Computed values

| compound | symmetry | theory | result |
|---|---|---|---|
| Ir3 Rh1 | P4/mmm, #123 | HSE06 | cell volume V (Z = 1) 55.42 Å³ |
| ordered Sr0.25Ca0.75GeO3 | Pm, #6 | PBEsol | unit-cell volume (20 atoms) 212.2 Å³ |
| Al1 As3 Ga2 | I-4m2, #119 | PBEsol | unit-cell volume 273.5 Å³; number of atoms in the cell 12 |
| Cu1 Mn1 Sn1 | Pnma, #62 | PET-OMat-S (machine-learned potential) | cell volume (12 atoms) 198.9 Å³; volume per atom 16.58 Å³ |
| Ga1 N3 Y4 | P63/mmc, #194 | r2SCAN | unit cell volume (Z = 2) 275.0 Å³; volume per atom 17.19 Å³ |
| Ir1 Mo1 | Amm2, #38 | PET-OMat-S (machine-learned potential) | cell volume (Z = 8) 240.9 Å³ |
| C6H8P2 | P21/c | rVV10 | unit-cell volume (Z = 2) 329.0 Å³; volume per atom 10.28 Å³ |
| Ba3 P2 Sb2 Sr1 Zn2 | Pm, #6 | r2SCAN+SOC | unit-cell volume 332.4 Å³; number of formula units Z 1; volume per atom 33.24 Å³ |